Within DFT (r2SCAN), Nb$_3$WMo$_4$ (space group #123) is found to have a unit cell volume (8 atoms) of 131.5 Å³ and a volume per atom of 16.44 Å³.
Within DFT (PBE), Ca2Pt9Be4B2 (space group P6/mmm) is found to have a unit cell volume of 263.5 Å³ and a number of formula units Z of 1.
InTaWAsSe2 (space group P3m1) was studied in r2SCAN+rVV10, where its unit cell volume (Z = 1) equals 126.4 Å³ and its volume per atom equals 21.06 Å³.
Within DFT (r2SCAN), CaFeIn (space group P2/m) is found to have a unit cell volume of 1101 Å³, a number of atoms in the cell of 48 and a volume per atom of 22.94 Å³.
ordered In$_{0.2}$Ga$_{0.8}$As$_{0.4}$P$_{0.6}$ (space group #160) was studied in r2SCAN+SOC, where its unit cell volume (hexagonal axes) equals 669.4 Å³ and its number of atoms in the cell equals 30.
(B$_3$P$_4$H$_{16}$)(BF$_4$) (space group #8) was studied in r2SCAN+rVV10, where its unit cell volume equals 585.2 Å³ and its number of formula units Z equals 2.
Within DFT (r2SCAN), Mg2ScAg (space group I4/mmm) is found to have a unit cell volume of 330.0 Å³, a number of atoms in the cell of 16 and a volume per atom of 20.63 Å³.
Within vdW-DF-C09, rock-salt BiSe is found to have a unit cell volume (Z = 4) of 230.9 Å³ and a volume per atom of 28.87 Å³.
Within DFT (PBE), Zn4SSeTe2 (space group P3m1) is found to have a unit cell volume (8 atoms) of 206.9 Å³ and a volume per atom of 25.86 Å³.
RbBiV$_2$O$_6$ (space group #123) was studied in r2SCAN+U, where its unit cell volume (Z = 1) equals 149.7 Å³.
Within r2SCANh, NbF$_5$ (space group #12) is found to have a unit cell volume (48 atoms) of 690.2 Å³.
Li$_2$V$_{18}$O$_{39}$ (space group #12) was studied in r2SCAN+U, where its unit cell volume (Z = 2) equals 1336 Å³.